Compound  Symmetry  Case  Theory  Remark  Result
HfZr3O8  P1  N on O's site, site 1a at 0.34 0.36 0.4  HSE06  further charges may be stable  transition level (+/3+) above E<sub>v</sub> 1.71 eV; transition level (+/3+) below E<sub>c</sub> 3.85 eV; donor level (0/+) above E<sub>v</sub> 1.99 eV; donor level (0/+) below E<sub>c</sub> 3.56 eV; acceptor level (-/0) above E<sub>v</sub> 2.17 eV; acceptor level (-/0) below E<sub>c</sub> 3.39 eV
Sc4SeS5  C2/m  F on S's site, site 4i at 0.34 0 0.67  r2SCAN with HSE06 band edges  Its formation energy is below zero at every Fermi level, so either the crystal takes up this defect in bulk, or a competing phase that would limit it isn't listed  donor level (0/+) above E<sub>v</sub> 0.97 eV; donor level (0/+) below E<sub>c</sub> 0.02 eV